Within r2SCAN+U with independent particles and r2SCAN+U's gap, at 589 nm, Cu3Mo2O8(OH)2 in P-1 is found to have an optical birefringence at λ = 589 nm (provided ħω is below the direct bandgap) of 0.125 and a real part of the refractive index at 589 nm (provided the direct gap exceeds the photon energy) of 2.23.